First-principles data

r2SCAN run on rhombohedral Ba4NbO12Pd3 (#166) finished: mean Bader charge (Ba) = 1.63 e, mean Bader charge (Pd) = 1.36 e, mean Bader charge (Nb) = 2.79 e, mean Bader charge (O) = -1.12 e
PBEsol run on trigonal ordered Hg0.375Mg0.625S0.625Se0.375 (#156) finished: lowest optical phonon at the zone centre (negative if imaginary) = 15.03 cm⁻¹
r2SCAN run on hexagonal Au2Hf3PtZn3 (#189) finished: electrons per atom (filled shells, Hf 5d) = 3.3, band centre from the Fermi level (filled shells, Hf 5d) = -2.62 eV, electrons per atom (filled shells, Pt 5d) = 9.1, band centre from the Fermi level (filled shells, Pt 5d) = -3.82 eV, electrons per atom (filled shells, Au 5d) = 9.4, band centre from the Fermi level (filled shells, Au 5d) = -5.83 eV
r²SCAN+rVV10 run on SrCa3Se4 (Cmmm) finished: electrons per atom (filled shells, Se 4p) = 5.4, band centre from the valence band top (filled shells, Se 4p) = -1.46 eV
r2SCAN run on cubic MgO12Rb4U3 (#229) finished: distance to the next valence band = 0.00 eV
r2SCAN run on orthorhombic FePZr (#62) finished: bulk modulus = 158 GPa
LDA run on Ga3AlAs2Sb2 (Amm2) (remark: doubtful: it includes the strain energy of another functional's geometry) finished: formation energy = -0.21 eV/atom
r2SCAN run on trigonal HfMo3Se2Te6 (#156), Sb_Te defect (site 6 of 6), site fraction 1/24 (remark: doubtful: it includes the strain energy of another functional's geometry) finished: substitution energy = 1.11 eV